Simulation summary

| Compound | Space group | Functional | ΔH_f [eV per atom] |
|---|---|---|---|
| BaAgCuSe2 | #67 | HSE06 | -1.03 |
| Rh6IrCu | C2/m | r2SCAN | 0.01 |
| AcMn2O6 | #162 | r2SCAN+U | -2.32 |
| Ru2SnP | #59 | r2SCAN | -0.45 |